Calculated properties

PBEsol+D3(BJ) gives wurtzite CdSe (P63mc) a cell volume of 109.5 Å³, a number of formula units Z of 2 and a volume per atom of 27.37 Å³.